Computed values

Sc2CoPtC (P4/mmm) by r²SCAN -> quadrupole coupling size (Co) 132 MHz, highest NQR line (Co) 28.3 MHz, field gradient Vzz (C) -1.85 ×10²¹ V/m², field gradient's asymmetry (C) 0.00
ZnF2·2H2O (C2/m) by r2SCAN+rVV10 -> quadrupole coupling size (O) 9.59 MHz, highest NQR line (O) 2.74 MHz, field gradient Vzz (H) 3.44 ×10²¹ V/m², field gradient's asymmetry (H) 0.15, quadrupole coupling size (H) 0.238 MHz, highest NQR line (H) 0.187 MHz
ScMgAu6 (C2/m) by r²SCAN -> quadrupole coupling size (Mg) 1.21 MHz, highest NQR line (Mg) 0.331 MHz
MgGa2Br8 (C2/c) by r2SCAN+rVV10 -> quadrupole coupling size (Ga) 16.9 MHz, highest NQR line (Ga) 8.64 MHz
Ti2Rh5Ga (Pbam) by r²SCAN -> quadrupole coupling size (Ga) 14.8 MHz, highest NQR line (Ga) 7.71 MHz
Mo2N (P6_3/mmc) by r²SCAN -> quadrupole coupling size (N) 0.203 MHz, highest NQR line (N) 0.152 MHz
SrAg5Al2 (Immm) by r²SCAN -> quadrupole coupling size (Al) 6.89 MHz, highest NQR line (Al) 1.84 MHz
CsK2CuF6 (P21/c) by r²SCAN -> quadrupole coupling size (K) 3.12 MHz, highest NQR line (K) 1.65 MHz, field gradient Vzz (Cu) 0.60 ×10²¹ V/m², field gradient's asymmetry (Cu) 0.89, quadrupole coupling size (Cu) 3.17 MHz, highest NQR line (Cu) 1.78 MHz